crystal; symmetry; functional; remark; ΔE relative to P21/c [meV atom⁻¹]
La2ZnPtO6; R-3; vdW-DF-cx; doubtful: it includes the strain energy of another functional's geometry; 9.16